Calculated properties

compound & symmetry & method & result \\
\hline
K2Na2TiTe4 & C222 & HSE06 & unit-cell volume (18 atoms) 754.8 Å³; volume per atom 41.93 Å³ \\
YPdSi$_{3}$ & I4mm, #107 & r2SCAN & volume of the unit cell (10 atoms) 172.4 Å³ \\
Ta5Al2C3 & R-3m & SevenNet-l3i5 (machine-learned potential) & volume of the conventional unit cell (hexagonal axes, Z = 3) 415.8 Å³; volume per atom 13.86 Å³ \\
BaSr$_{3}$ & Fm$\bar{3}$m, #225 & r2SCAN & volume of the unit cell 925.4 Å³; number of formula units Z 4 \\
ScCo4Al8 & I4/mmm & PBEsol & volume of the unit cell (26 atoms) 352.0 Å³ \\
NbMn2Al & Fm-3m & PET-OMat-S (machine-learned potential) & cell volume V 217.1 Å³; number of formula units Z 4 \\
YGa$_{2}$AlN$_{4}$ & Pm, #6 & MACE-MPA-0 (machine-learned potential) & unit cell volume (8 atoms) 103.4 Å³ \\
NiZrTe & P4/nmm, #129 & r2SCAN & cell volume (Z = 2) 131.4 Å³ \\
Cd6SSe5 & P31m & r2SCAN & unit cell volume (12 atoms) 339.0 Å³ \\
Ga$_{5}$N$_{4}$P & Imm2, #44 & GFN1-xTB (tight binding) & volume of the unit cell (20 atoms) 294.6 Å³ \\
HfZrO4 & I41/a & PBEsol & cell volume (24 atoms) 263.8 Å³ \\
Ba$_{3}$Pd$_{4}$Sn$_{4}$ & Immm, #71 & r2SCAN & unit cell volume (Z = 2) 606.8 Å³ \\
Al8AsP3Sb4 & R3m & MACE-MPA-0 (machine-learned potential) & volume of the unit cell (hexagonal axes, 48 atoms) 1205 Å³; volume per atom 25.11 Å³ \\
ZrNb$_{2}$CN$_{2}$ & Immm, #71 & r2SCAN & conventional cell volume 137.2 Å³; number of formula units Z 2; volume per atom 11.43 Å³ \\
cubic BaBiO$_{3}$ & Fm$\bar{3}$m, #225 & r2SCAN & conventional cell volume (40 atoms) 670.3 Å³ \\
HoPt$_{3}$ & Pm$\bar{3}$m, #221 & BEEF-vdW & cell volume V (4 atoms) 70.76 Å³ \\